Formula	Symmetry	Functional	Remark	Result
NbLiK2O4	I-4, No. 82	MACE-MPA-0 (machine-learned potential)	doubtful: it relaxed to a cell whose proportions differ from the given one's by over 8%	lowest zone-center optical phonon frequency (negative if imaginary) 64.32 cm^-1
TlBiMgBr6	P-31c	r²SCAN+rVV10	-	shortest Mg–Br distance 2.68 angstrom; shortest Bi–Br distance 2.87 angstrom; shortest Tl–Br distance 3.26 angstrom
Ni9CoCr2	P4/mmm, No. 123	DFT-r2SCAN	-	Im ε_inter at ħω = 3 eV 16; Im ε_inter at ħω = 5 eV 5.8
VMnKO4	R-3, No. 148	r²SCAN+U	-	bulk modulus K 59 GPa